Cd1 Cu2 Se4 Si1 [Pmn2₁] by r2SCAN => mean static relative permittivity ε_s 10.6, mean polar phonon frequency 24 meV, mean phonon frequency 20 meV